ZrNb2Se4Te2 in P3m1 by HSE06+D3(BJ) => volume of the unit cell 199.8 Å³, number of formula units Z 1
Sr2Pt2Cd in Immm by DFT-r2SCAN => volume of the unit cell 249.9 Å³, number of atoms in the cell 10
MoH2F8 in Cmc2_1 by r2SCAN+rVV10 => volume of the unit cell 506.0 Å³, number of formula units Z 4
VMoSe4 in P-6m2 by rev-vdW-DF2 => volume of the unit cell (Z = 1) 121.6 Å³, volume per atom 20.27 Å³
GdPdAl in Pnma by PET-OMat-S (machine-learned potential) => volume of the unit cell 246.8 Å³, number of atoms in the cell 12
SnSiO3 in R-3 by DFT-PBEsol => volume of the unit cell (hexagonal axes, 30 atoms) 404.1 Å³
defect chalcopyrite MnGa2Se4 by DFT-PBEsol => volume of the unit cell (Z = 2) 337.5 Å³
KTaO3 in Cmmm by DFT-PBEsol => volume of the unit cell 266.1 Å³, number of atoms in the cell 20, volume per atom 13.30 Å³
ZnIn2SiP4 in I-42m by DFT-r2SCAN => volume of the unit cell 354.9 Å³, number of atoms in the cell 16
KNi2Se2 in I4/mmm by DFT (LDA) => volume of the unit cell (10 atoms) 183.1 Å³
ClO2F in P-1 by r2SCAN+rVV10 => volume of the unit cell 121.6 Å³, number of formula units Z 2
PdAl2 in Fm-3m by vdW-DF3-opt1 => volume of the unit cell 205.3 Å³, number of atoms in the cell 12, volume per atom 17.11 Å³
Cd3SeTe2 in Imm2 by DFT-PBEsol => volume of the unit cell 381.6 Å³, number of formula units Z 2, volume per atom 31.80 Å³
Ni5ZnSe in P4/mmm by DFT-r2SCAN => volume of the unit cell 84.11 Å³, number of atoms in the cell 7, volume per atom 12.02 Å³
ScNbFe4 in F-43m by DFT-r2SCAN => volume of the unit cell (24 atoms) 338.2 Å³
U2Ni2Sn in P4/mbm by DFT-r2SCAN => volume of the unit cell (10 atoms) 196.8 Å³, volume per atom 19.68 Å³
BaPbSn2O6 in P4/mmm by SevenNet-l3i5 (machine-learned potential) => volume of the unit cell (10 atoms) 143.9 Å³
face-centered cubic Ru by r2SCAN+rVV10 => volume of the unit cell (4 atoms) 53.91 Å³
LaPbO in P4/nmm by TM => volume of the unit cell (6 atoms) 142.4 Å³
ordered InAlTe1.5S1.5 in Cm by r2SCAN+D3(BJ) => volume of the unit cell 557.5 Å³, number of atoms in the cell 20, volume per atom 27.87 Å³
InAlSe2 in Pmn2_1 by AM05 => volume of the unit cell 198.3 Å³, number of formula units Z 2, volume per atom 24.79 Å³
A15 Nb3Sn by DFT-PBE => volume of the unit cell (Z = 2) 150.5 Å³
LiAg2Cl3 in Cmmm by DFT-r2SCAN => volume of the unit cell 488.1 Å³, number of formula units Z 4
Ag7InP8N16 in P-4 by r2SCANh => volume of the unit cell 358.7 Å³, number of formula units Z 1
BaAuGaSe3 in Fdd2 by DFT-r2SCAN => volume of the unit cell (96 atoms) 2751 Å³
ordered Si0.75Ge0.25O2 in P1 by MACE-MPA-0 (machine-learned potential) => volume of the unit cell (12 atoms) 193.1 Å³
AgIrS2 in R-3m by optB88-vdW => volume of the unit cell (hexagonal axes, 12 atoms) 239.7 Å³, volume per atom 19.97 Å³
PtCu5 in R-3m by DFT-PBE => volume of the unit cell (hexagonal axes, Z = 3) 278.3 Å³, volume per atom 15.46 Å³
NiCo5Ge3 in P63/mcm by DFT-PBEsol => volume of the unit cell (Z = 2) 202.3 Å³
Hg3Ga2Te5Br2 in Amm2 by vdW-DF-cx => volume of the unit cell (24 atoms) 778.8 Å³
HfMo3Ga2C2 in P3m1 by DFT (LDA) => volume of the unit cell 107.2 Å³, number of formula units Z 1
BaHgAsF in P4/nmm by DFT-PBEsol => volume of the unit cell 179.9 Å³, number of atoms in the cell 8